NaY(PO4)F (C2/m), (001) surface, ending in half a plane of Na2O2 over PO by r2SCAN meta-GGA => outward relaxation of surface Na atoms relative to the slab center -0.18 Å, outward relaxation of surface O atoms relative to the slab center 0.06 Å
YPd2In (Fm-3m, cubic), (111)-oriented surface, terminated by a half layer of In over Pd by r2SCAN meta-GGA => outward relaxation of surface In atoms relative to the slab center -0.17 Å
Sr2BiInSe5 (Cmc2_1, orthorhombic), (100)-oriented surface, terminated by Sr2BiInSe5 over Sr2BiInSe5 by r2SCAN+rVV10 => outward relaxation of surface Sr atoms relative to the slab center -0.34 Å, outward relaxation of surface Bi atoms relative to the slab center -0.14 Å, outward relaxation of surface In atoms relative to the slab center -0.20 Å
orthorhombic strontium zirconate (Pnma, orthorhombic), (100)-oriented surface, terminated by 2 O over SrO by r2SCAN meta-GGA => outward relaxation of surface O atoms relative to the slab center -0.33 Å
LuCu2Si2 (I4/mmm, tetragonal), (103)-oriented surface, terminated by Cu over Si by r2SCAN meta-GGA => outward relaxation of surface Cu atoms relative to the slab center -0.30 Å
YNMO (P2_1/c, monoclinic), (010)-oriented surface, terminated by O over O and Y by r2SCAN+U => outward relaxation of surface O atoms relative to the slab center -0.22 Å
Ni5O4(AsO4)2 (C2/m, monoclinic), (110)-oriented surface, terminated by a half layer of Ni over O by r2SCAN meta-GGA => outward relaxation of surface Ni atoms relative to the slab center -1.04 Å
La3FeAlS7 (P6_3, hexagonal), (11-20)-oriented surface, terminated by La over La by r2SCAN meta-GGA => outward relaxation of surface La atoms relative to the slab center -0.39 Å
MnPtAl (P6_3/mmc, hexagonal), (0001)-oriented surface, terminated by a half layer of Mn over PtAl by r2SCAN meta-GGA => outward relaxation of surface Mn atoms relative to the slab center -0.22 Å
C7H9Cl4Hg2NO (P-1, triclinic), (100)-oriented surface, terminated by H over Cl, O, H, Cl, C, H and HgC3H3 by r2SCAN+rVV10 => outward relaxation of surface H atoms relative to the slab center -1.08 Å
Mg2Pd4Ga3 (C2/m), (010) surface, ending in Mg2Pd4Ga3 over Mg2Pd4Ga3 by r2SCAN meta-GGA => outward relaxation of surface Mg atoms relative to the slab center 0.15 Å
NbNiB (Cmcm, orthorhombic), (001)-oriented surface, terminated by NbNiB over NbNiB by r2SCAN meta-GGA => outward relaxation of surface Nb atoms relative to the slab center -0.04 Å, outward relaxation of surface Ni atoms relative to the slab center -0.16 Å, outward relaxation of surface B atoms relative to the slab center -0.05 Å